With r2SCAN, we obtain for the zinc tin oxide Zn$_3$Sn$_2$O$_7$ in Cmc2$_1$ a heat capacity at constant volume (50 K) of 38 J/(mol K), a heat capacity at constant volume (100 K) of 101 J/(mol K), a heat capacity at constant volume (200 K) of 187 J/(mol K), a heat capacity at constant volume (298 K) of 233 J/(mol K), a heat capacity at constant volume (600 K) of 280 J/(mol K) and a heat capacity at constant volume (1000 K) of 292 J/(mol K).

Calculations on the scandium zirconium antimonide ScZr$_3$Sb$_2$ in I4mm with r2SCAN yield a heat capacity at constant volume (50 K) of 45.6 J/(mol K), a heat capacity at constant volume (100 K) of 101.4 J/(mol K), a heat capacity at constant volume (200 K) of 134.4 J/(mol K), a heat capacity at constant volume (298 K) of 142.2 J/(mol K), a heat capacity at constant volume (600 K) of 147.6 J/(mol K) and a heat capacity at constant volume (1000 K) of 148.8 J/(mol K).

With r2SCAN, we obtain for Cs$_2$F$_4$OTi in Cmcm a heat capacity at constant volume (50 K) of 77.6 J/(mol K), a heat capacity at constant volume (100 K) of 116.0 J/(mol K), a heat capacity at constant volume (200 K) of 154.4 J/(mol K), a heat capacity at constant volume (298 K) of 172.0 J/(mol K), a heat capacity at constant volume (600 K) of 190.4 J/(mol K) and a heat capacity at constant volume (1000 K) of 196.0 J/(mol K).

With r2SCAN+rVV10, we obtain for ordered Mg$_{0.2}$Cd$_{0.8}$Se in I$\bar{4}$ a heat capacity at constant volume (50 K) of 20.6 J/(mol K), a heat capacity at constant volume (100 K) of 35.4 J/(mol K), a heat capacity at constant volume (200 K) of 45.2 J/(mol K), a heat capacity at constant volume (298 K) of 47.6 J/(mol K), a heat capacity at constant volume (600 K) of 49.2 J/(mol K) and a heat capacity at constant volume (1000 K) of 49.6 J/(mol K).

Calculations on Cu$_2$GeS$_2$Se$_2$Zn in Fmm2 with r2SCAN yield a heat capacity at constant volume (50 K) of 59.2 J/(mol K), a heat capacity at constant volume (100 K) of 119.2 J/(mol K), a heat capacity at constant volume (200 K) of 169.6 J/(mol K), a heat capacity at constant volume (298 K) of 184.8 J/(mol K), a heat capacity at constant volume (600 K) of 196.0 J/(mol K) and a heat capacity at constant volume (1000 K) of 198.4 J/(mol K).

With r2SCAN, we obtain for the barium bismuth molybdenum oxide BaBi$_2$Mo$_4$O$_{16}$ in C2/c a heat capacity at constant volume (50 K) of 117 J/(mol K), a heat capacity at constant volume (100 K) of 235 J/(mol K), a heat capacity at constant volume (200 K) of 368 J/(mol K), a heat capacity at constant volume (298 K) of 439 J/(mol K), a heat capacity at constant volume (600 K) of 527 J/(mol K) and a heat capacity at constant volume (1000 K) of 554 J/(mol K).

With r2SCAN+U, we obtain for Co$_2$O$_8$Te$_3$ in C2/c a heat capacity at constant volume (50 K) of 49 J/(mol K), a heat capacity at constant volume (100 K) of 118 J/(mol K), a heat capacity at constant volume (200 K) of 207 J/(mol K), a heat capacity at constant volume (298 K) of 254 J/(mol K), a heat capacity at constant volume (600 K) of 302 J/(mol K) and a heat capacity at constant volume (1000 K) of 316 J/(mol K).

With r2SCAN, we obtain for the niobium oxide Nb$_4$O$_5$ in P4$_2$/nmc a heat capacity at constant volume (50 K) of 13.5 J/(mol K), a heat capacity at constant volume (100 K) of 58.5 J/(mol K), a heat capacity at constant volume (200 K) of 134.1 J/(mol K), a heat capacity at constant volume (298 K) of 172.8 J/(mol K), a heat capacity at constant volume (600 K) of 208.8 J/(mol K) and a heat capacity at constant volume (1000 K) of 218.7 J/(mol K).

With r2SCAN+rVV10, we obtain for NH4I in P4/nmm a heat capacity at constant volume (50 K) of 26.4 J/(mol K), a heat capacity at constant volume (100 K) of 45.0 J/(mol K), a heat capacity at constant volume (200 K) of 63.0 J/(mol K), a heat capacity at constant volume (298 K) of 70.2 J/(mol K), a heat capacity at constant volume (600 K) of 88.8 J/(mol K) and a heat capacity at constant volume (1000 K) of 109.2 J/(mol K). As measured, NH4I (Fm-3m) has a heat capacity of 82 J/(mol K) (298 K).

With r2SCAN+U, we obtain for the bismuth iron aluminum oxide Bi$_2$FeAlO$_6$ in R3 a heat capacity at constant volume (50 K) of 38 J/(mol K), a heat capacity at constant volume (100 K) of 85 J/(mol K), a heat capacity at constant volume (200 K) of 160 J/(mol K), a heat capacity at constant volume (298 K) of 198 J/(mol K), a heat capacity at constant volume (600 K) of 234 J/(mol K) and a heat capacity at constant volume (1000 K) of 244 J/(mol K).

With r2SCAN, we obtain for Ba2ZnWO6 in Fm-3m a heat capacity at constant volume (50 K) of 46 J/(mol K), a heat capacity at constant volume (100 K) of 105 J/(mol K), a heat capacity at constant volume (200 K) of 172 J/(mol K), a heat capacity at constant volume (298 K) of 204 J/(mol K), a heat capacity at constant volume (600 K) of 235 J/(mol K) and a heat capacity at constant volume (1000 K) of 244 J/(mol K).

Calculations on Ag$_2$BaSSe$_3$Si in P1 with r2SCAN+rVV10 yield a heat capacity at constant volume (50 K) of 88.8 J/(mol K), a heat capacity at constant volume (100 K) of 137.6 J/(mol K), a heat capacity at constant volume (200 K) of 173.6 J/(mol K), a heat capacity at constant volume (298 K) of 186.4 J/(mol K), a heat capacity at constant volume (600 K) of 196.0 J/(mol K) and a heat capacity at constant volume (1000 K) of 198.4 J/(mol K).

With r2SCAN, we obtain for GdMoO4Br in P-1 a heat capacity at constant volume (50 K) of 41.3 J/(mol K), a heat capacity at constant volume (100 K) of 82.6 J/(mol K), a heat capacity at constant volume (200 K) of 121.1 J/(mol K), a heat capacity at constant volume (298 K) of 139.3 J/(mol K), a heat capacity at constant volume (600 K) of 161.7 J/(mol K) and a heat capacity at constant volume (1000 K) of 169.4 J/(mol K).

With r2SCAN+U, we obtain for MnO$_8$SbTi$_2$ in Cmmm a heat capacity at constant volume (50 K) of 19 J/(mol K), a heat capacity at constant volume (100 K) of 73 J/(mol K), a heat capacity at constant volume (200 K) of 167 J/(mol K), a heat capacity at constant volume (298 K) of 220 J/(mol K), a heat capacity at constant volume (600 K) of 274 J/(mol K) and a heat capacity at constant volume (1000 K) of 289 J/(mol K).

With r2SCAN+rVV10, we obtain for YInSeS in R3m a heat capacity at constant volume (50 K) of 43.6 J/(mol K), a heat capacity at constant volume (100 K) of 72.4 J/(mol K), a heat capacity at constant volume (200 K) of 90.8 J/(mol K), a heat capacity at constant volume (298 K) of 95.6 J/(mol K), a heat capacity at constant volume (600 K) of 98.8 J/(mol K) and a heat capacity at constant volume (1000 K) of 99.2 J/(mol K).

Calculations on BCsO$_8$P$_2$Zn in P$\bar{1}$ with r2SCAN yield a heat capacity at constant volume (50 K) of 51 J/(mol K), a heat capacity at constant volume (100 K) of 94 J/(mol K), a heat capacity at constant volume (200 K) of 156 J/(mol K), a heat capacity at constant volume (298 K) of 202 J/(mol K), a heat capacity at constant volume (600 K) of 274 J/(mol K) and a heat capacity at constant volume (1000 K) of 303 J/(mol K).